Fe2PtPdNi4 [Pmmm]
functional: PBEsol
remark: another spin order may be lower
magnetic moment: 9.33 μB/formula unit

orthorhombic CsF6NiZn [Imma]
functional: r2SCAN
magnetic moment: 0.00 μB/formula unit

FeLuO3 orthoferrite
functional: PBE0
remark: in its own antiferromagnetic order
magnetic moment: 0.00 μB/formula unit

hexagonal B4NScY2 [P63/mmc]
functional: r2SCAN
magnetic moment: 0.00 μB/formula unit